formula	unit cell volume (measured) [Å³]
Sr (fcc, Fm-3m, 4 atoms per cell)	221.4